At the r2SCAN+rVV10 level, TlPbI2Br in Cmcm shows a nearest neighbours (Pb–Br) of 3.01 Å, a nearest neighbours (Pb–I) of 3.22 Å and a nearest neighbours (Tl–Br) of 3.28 Å.
According to DFT-r2SCAN, Ti2NiSi2 in C2/m has a nearest neighbours (Ni–Si) of 2.21 Å and a nearest neighbours (Ti–Si) of 2.55 Å.
According to DFT-r2SCAN, V8Ga in I4/mmm has a nearest neighbours (V–V) of 2.53 Å and a nearest neighbours (V–Ga) of 2.64 Å.
According to DFT-r2SCAN, Sr5AgZn4 in P4/mmm has a nearest neighbours (Sr–Zn) of 3.36 Å and a nearest neighbours (Sr–Ag) of 3.38 Å.
At the r2SCAN+rVV10 level, C11H18N4O2S2 in P-1 shows a nearest neighbours (C–H) of 1.09 Å, a nearest neighbours (O–N) of 1.26 Å, a nearest neighbours (C–N) of 1.35 Å and a nearest neighbours (C–S) of 1.81 Å.
According to DFT-r2SCAN, V2Te2O9 in Fdd2 has a nearest neighbours (V–O) of 1.60 Å and a nearest neighbours (Te–O) of 1.87 Å.
According to r2SCAN+rVV10, RbNaAgSb in P21/m has a nearest neighbours (Ag–Sb) of 2.69 Å, a nearest neighbours (Na–Sb) of 3.25 Å and a nearest neighbours (Rb–Ag) of 3.47 Å.
According to r2SCAN+rVV10, C14H26Cu2N4O10 in P-1 has a nearest neighbours (H–O) of 0.98 Å, a nearest neighbours (N–H) of 1.02 Å, a nearest neighbours (H–C) of 1.08 Å, a nearest neighbours (C–O) of 1.24 Å, a nearest neighbours (C–C) of 1.39 Å and a nearest neighbours (Cu–O) of 1.99 Å.
At the r2SCAN+U level, CeAmCl6 in P-6 shows a nearest neighbours (Am–Cl) of 2.90 Å and a nearest neighbours (Ce–Cl) of 2.92 Å.
At the r2SCAN+U level, Mg2Mn(PO4)2 in P21/c shows a nearest neighbours (P–O) of 1.53 Å, a nearest neighbours (Mg–O) of 1.96 Å and a nearest neighbours (Mn–O) of 2.13 Å.
According to r2SCAN+rVV10, CuAl5Po8 in C2 has a nearest neighbours (Cu–Po) of 2.66 Å and a nearest neighbours (Al–Po) of 2.69 Å.
According to r2SCAN+U, ZnFeGaO4 in Imma has a nearest neighbours (Zn–O) of 1.97 Å, a nearest neighbours (Ga–O) of 1.99 Å and a nearest neighbours (Fe–O) of 2.02 Å.
At the DFT-r2SCAN level, AlVO4 in C2221 shows a nearest neighbours (V–O) of 1.70 Å and a nearest neighbours (Al–O) of 1.75 Å.
According to DFT-r2SCAN, Ta3V8Sn in P3m1 has a nearest neighbours (V–V) of 2.47 Å, a nearest neighbours (Ta–V) of 2.89 Å and a nearest neighbours (V–Sn) of 2.96 Å.
At the DFT-r2SCAN level, Sr2Pd2In3 in C2/m shows a nearest neighbours (Pd–In) of 2.75 Å and a nearest neighbours (Sr–Pd) of 3.10 Å.
At the DFT-r2SCAN level, ZrV2Mn3 in P4/mmm shows a nearest neighbours (V–Mn) of 2.56 Å and a nearest neighbours (Zr–Mn) of 2.97 Å.
According to r2SCAN+U, Ba3Cr2MoO9 in P63/mmc has a nearest neighbours (Mo–O) of 1.93 Å, a nearest neighbours (Cr–O) of 1.95 Å and a nearest neighbours (Ba–O) of 2.76 Å.
At the DFT-r2SCAN level, Y4ScIn in P21/m shows a nearest neighbours (Y–In) of 3.12 Å, a nearest neighbours (Y–Sc) of 3.21 Å and a nearest neighbours (Y–Y) of 3.28 Å.
According to DFT-r2SCAN, Ba8In3Ga2 in Cmmm has a nearest neighbours (Ba–Ga) of 3.54 Å and a nearest neighbours (Ba–In) of 3.63 Å.
At the DFT-r2SCAN level, Nd3NiGaS7 in P63 shows a nearest neighbours (Ga–S) of 2.24 Å, a nearest neighbours (Ni–S) of 2.45 Å and a nearest neighbours (Nd–S) of 2.84 Å.
According to DFT-r2SCAN, Ni3GeB in P63/mmc has a nearest neighbours (B–B) of 1.93 Å, a nearest neighbours (Ni–B) of 2.00 Å and a nearest neighbours (Ni–Ge) of 2.43 Å.
According to DFT-r2SCAN, MgNb4Rh5 in P4/mmm has a nearest neighbours (Mg–Rh) of 2.71 Å and a nearest neighbours (Nb–Rh) of 2.72 Å.
According to r2SCAN+U, Mg14CrVO16 in Pmmm has a nearest neighbours (Mg–O) of 2.04 Å, a nearest neighbours (V–O) of 2.08 Å and a nearest neighbours (Cr–O) of 2.09 Å.
At the DFT-r2SCAN level, Pd4CuSb2 in P4/mmm shows a nearest neighbours (Pd–Cu) of 2.70 Å and a nearest neighbours (Pd–Sb) of 2.70 Å.